According to r²SCAN, rhombohedral Ba6Gd2Te3O18 (space group R-3m) has a unit cell volume (hexagonal axes) of 1322 Å³ and a number of atoms in the cell of 87.
At the GGA-PBE level, orthorhombic MnFeCo2Ni4 (space group Pmm2) shows a unit cell volume (8 atoms) of 89.96 Å³.
At the SCAN+rVV10 level, monoclinic NbPtSe3Te (space group Cm) shows a volume of the conventional unit cell (Z = 2) of 282.3 Å³.
At the GGA-PBEsol level, RbAuO2 (space group P21/m) (remark: doubtful: it relaxed to a cell whose proportions differ from the given one's by over 8%) shows a unit-cell volume of 172.6 Å³ and a number of atoms in the cell of 8.
At the r²SCAN level, Ag7Cd4AuSi4S16 (space group I-4) shows a unit cell volume of 1422 Å³ and a number of formula units Z of 2.
According to r²SCAN, cubic Fe3Zn (space group Pm-3m) has a unit-cell volume (Z = 1) of 48.36 Å³.
According to HSE12, tetragonal VAu5As (space group P4/mmm) (remark: not the ground state; doubtful: the cell isn't fully relaxed) has a unit-cell volume of 131.3 Å³, a number of atoms in the cell of 7 and a volume per atom of 18.76 Å³.
At the PET-OMat-S+D3(BJ) (machine-learned potential) level, trigonal WMoS2Se2 (space group P3m1) shows a unit-cell volume (12 atoms) of 224.0 Å³ and a volume per atom of 18.66 Å³.
At the r²SCAN+rVV10 level, monoclinic Fe2TeO6 (space group Cm) shows a volume of the conventional unit cell (Z = 4) of 387.0 Å³.
At the PBE+D3 level, hexagonal In2SeS (space group P-6m2) shows a unit-cell volume of 228.4 Å³ and a number of atoms in the cell of 8.
At the r²SCAN level, SrEuCu2S2F2 (space group P4mm) shows a unit cell volume (Z = 1) of 132.4 Å³.
According to GGA-PBEsol, Y6As5S (space group C2/m) has a unit cell volume of 556.3 Å³ and a number of atoms in the cell of 24.
According to DFT-LDA, hexagonal Al3Nb3N8 (space group P-6) has a unit cell volume (Z = 1) of 188.6 Å³ and a volume per atom of 13.47 Å³.
According to r²SCAN, cubic Nb3Cu (space group Pm-3n) has a volume of the conventional unit cell of 132.7 Å³, a number of formula units Z of 2 and a volume per atom of 16.59 Å³.
At the r²SCAN+rVV10 level, orthorhombic La2InTe (space group Pmmm) shows a cell volume of 137.6 Å³, a number of formula units Z of 1 and a volume per atom of 34.40 Å³.
According to DFT-LDA, hexagonal CoAg (space group P63/mmc) has a conventional cell volume of 52.94 Å³ and a number of formula units Z of 2.
According to PET-OMat-S (machine-learned potential), Sn2CSi5 (space group Pm) has a volume of the conventional unit cell of 165.2 Å³ and a number of atoms in the cell of 8.
At the HSE12s level, Hf4Mo (space group I4/m) shows a conventional cell volume of 214.0 Å³ and a number of atoms in the cell of 10.
According to PET-OMAD-S (machine-learned potential), rhombohedral Hf2AlC (space group R-3m) has a unit cell volume (hexagonal axes) of 195.5 Å³ and a number of formula units Z of 3.
At the GGA-PBEsol level, ZnTe (space group P6422) shows a volume of the unit cell of 150.7 Å³ and a number of atoms in the cell of 6.
According to Stillinger-Weber (force field), cubic Zn4Se3S (space group P-43m) has a volume of the unit cell (8 atoms) of 176.7 Å³ and a volume per atom of 22.09 Å³.
At the GGA-PBEsol level, TaNbMo2P4 (space group Pmm2) shows a unit cell volume of 118.5 Å³ and a number of formula units Z of 1.
At the GGA-PBEsol level, monoclinic Ir4Co4Si3Ge (space group Pm) shows a unit cell volume of 145.6 Å³, a number of atoms in the cell of 12 and a volume per atom of 12.13 Å³.
According to LAK, cubic PbZrO3 (space group Pm-3m) has a unit cell volume of 73.71 Å³, a number of formula units Z of 1 and a volume per atom of 14.74 Å³.
At the DFT-LDA level, cubic Tl3VS4 (space group I-43m) shows a conventional cell volume of 389.0 Å³ and a number of atoms in the cell of 16.
According to PET-OMat-S (machine-learned potential), tetragonal Co5InAl4 (space group P4/mmm) has a conventional cell volume of 123.3 Å³ and a number of formula units Z of 1.
According to DFT-LDA, Sc2CoGa (space group P4/mmm) has a conventional cell volume of 63.10 Å³ and a number of atoms in the cell of 4.
At the r²SCAN level, monoclinic Ba2Mg3O5 (space group C2/m) shows a cell volume V of 288.4 Å³ and a number of formula units Z of 2.
According to r²SCAN, cubic ThTaN3 (space group Pm-3m) has a volume of the conventional unit cell (5 atoms) of 66.15 Å³.
At the GGA-PBEsol level, orthorhombic Ag3Zn5 (space group Cmmm) shows a cell volume V (Z = 2) of 238.4 Å³ and a volume per atom of 14.90 Å³.
According to r²SCAN, tetragonal Ca3La2Ta2N6 (space group I4/mmm) has a unit cell volume of 497.4 Å³ and a number of atoms in the cell of 26.
At the r²SCAN+rVV10 level, Y4PtTeSe2 (space group P2/m) shows a unit-cell volume of 203.8 Å³, a number of atoms in the cell of 8 and a volume per atom of 25.47 Å³.